{"compound": "BiPtRh3Y4Te3", "space_group": "R3m", "method": "HSE06", "calculated E_g^dir [eV]": 0.43}